1. tetragonal Fe2Ni9As (P4/mmm), at 2.5 gigapascals: GGA-PBEsol volume change -1.125 %
2. trigonal ordered PtSe1.2Te0.8 (P3m1), at 2 gigapascals: r²SCAN+D3(BJ) volume change -3.408 %
3. W3N (P6322), at 12 GPa: r²SCAN volume change -3.132 %
4. tetragonal BaAu2Al2 (P4/nmm), at 1 gigapascals: r²SCAN volume change -1.345 %
5. wurtzite AlP, at 1.5 gigapascals: r²SCAN volume change -1.584 %
6. chalcopyrite AgGaSe2, at 3 gigapascals: HSE06 volume change -4.760 %
7. rhombohedral CrTi2HfN4 (R3m), at 6 gigapascals: GGA-PBEsol volume change -2.003 %
8. trigonal RbCrTeO6 (P312), at 15 gigapascals: GGA-PBEsol volume change -21.38 %
9. rhombohedral CdHg2Zn2S5 (R3m), at 4 gigapascals: HSE06 volume change -5.472 %
10. trigonal Ga2AlPAs2 (P3m1), at 2 gigapascals: GGA-PBEsol volume change -2.455 %
11. trigonal TiSi3C4 (P3m1), at 2.5 gigapascals: r²SCAN volume change -1.171 %
12. Sc4CoRu3C8 (I-42m), at 6 GPa: r²SCAN volume change -2.689 %